DFT results

| compound | symmetry | theory | result |
|---|---|---|---|
| Co3Pt | Pm-3m, No. 221 | PBEsol | unit cell volume 46.99 Å³; number of formula units Z 1 |
| Mg2PbSnTe4 | Pmm2 | HSE06 | cell volume V 239.9 Å³; number of atoms in the cell 8 |
| IrTa2 | I4/mmm, No. 139 | AM05 | unit cell volume (Z = 2) 98.81 Å³; volume per atom 16.47 Å³ |
| O8PbSi2W | Pmmm, No. 47 | SevenNet-l3i5 (machine-learned potential) | conventional cell volume 130.6 Å³; number of formula units Z 1; volume per atom 10.88 Å³ |
| BiSbTe2Y2 | P4/nmm, No. 129 | r2SCAN+rVV10 | unit cell volume (12 atoms) 345.0 Å³; volume per atom 28.75 Å³ |
| TiTa2 | I4/mmm | PET-MAD-S 1.6 (machine-learned potential) | volume of the conventional unit cell (6 atoms) 106.6 Å³ |
| KMnTe2 | I-4m2, No. 119 | HSE06 | cell volume V 278.6 Å³; number of atoms in the cell 8; volume per atom 34.82 Å³ |
| KPbPt | P2_13, No. 198 | r2SCAN | conventional cell volume 391.7 Å³; number of formula units Z 4 |
| LaHf3N5 | Cmcm | r2SCAN | unit-cell volume 474.1 Å³; number of formula units Z 4; volume per atom 13.17 Å³ |
| Li2MnSe4Sn | I-4, No. 82 | PBEsol | volume of the unit cell 396.1 Å³; number of atoms in the cell 16 |
| BrCl3Ge2 | P3m1, No. 156 | optB86b-vdW | cell volume V 323.5 Å³; number of formula units Z 2 |
| TbCo2B2 | I4/mmm | PBE | unit cell volume 119.5 Å³; number of atoms in the cell 10 |
| Mo2Co3Si | P63/mmc | r2SCAN | volume of the unit cell (12 atoms) 142.9 Å³ |
| Cs3InF4 | R3m | PET-MAD-S 1.6+D3(BJ) (machine-learned potential) | unit cell volume (hexagonal axes) 625.8 Å³; number of atoms in the cell 24 |
| AlInO2Sr6 | Fm-3m, No. 225 | rSCAN | conventional cell volume 1114 Å³; number of atoms in the cell 40 |
| AgOSSc | I-4m2, No. 119 | SevenNet-0 (machine-learned potential) | volume of the unit cell 257.0 Å³; number of atoms in the cell 16 |
| Mg4O8SiSn | F-43m, No. 216 | SevenNet-0 (machine-learned potential) | unit cell volume 600.1 Å³; number of atoms in the cell 56 |
| Ga2STe | R-3m, No. 166 | PBEsol | cell volume (hexagonal axes) 249.8 Å³; number of atoms in the cell 12; volume per atom 20.82 Å³ |
| Sb2Se2Te | R3m, No. 160 | PBE+D3(BJ) | unit cell volume (hexagonal axes) 417.7 Å³; number of formula units Z 3 |
| Sr2NiSi | Amm2 | r2SCAN | unit cell volume (Z = 2) 217.3 Å³ |
| As8C4SiSn | P-43m, No. 215 | r2SCAN | unit cell volume 1081 Å³; number of formula units Z 1 |
| Sm-211 (BaCuO5Sm2) | - | r2SCAN+D4 | cell volume (36 atoms) 515.5 Å³ |
| AlGaN2 | Pmn2_1, No. 31 | PBE | cell volume 89.52 Å³; number of atoms in the cell 8; volume per atom 11.19 Å³ |
| Cd3Mg2Te5 | Imm2, No. 44 | r2SCAN | unit cell volume 693.0 Å³; number of formula units Z 2; volume per atom 34.65 Å³ |
| BeKSb | P6_3/mmc, No. 194 | rVV10 | unit cell volume 165.6 Å³; number of atoms in the cell 6; volume per atom 27.59 Å³ |
| C3N2Zr5 | R-3m, No. 166 | PBEsol | volume of the unit cell (hexagonal axes, Z = 3) 371.4 Å³ |
| Ba2CmWO6 | C2/m, No. 12 | r2SCAN+U | cell volume (20 atoms) 310.8 Å³ |
| BiGeS4Sb | I-4m2, No. 119 | RPBE | cell volume 359.6 Å³; number of formula units Z 2 |
| AlIn2Sb3 | I-4m2, No. 119 | r2SCAN+rVV10 | unit cell volume (Z = 2) 392.3 Å³ |
| C2Mo3N2Nb | P3m1, No. 156 | PET-MAD-S 1.6 (machine-learned potential) | cell volume 83.89 Å³; number of atoms in the cell 8 |
| AsB4P2Sb | R3m, No. 160 | PBEsol | unit-cell volume (hexagonal axes) 325.5 Å³; number of atoms in the cell 24 |
| Li5AsO | F-43m | PET-OMat-S (machine-learned potential) | volume of the conventional unit cell 432.3 Å³; number of atoms in the cell 28 |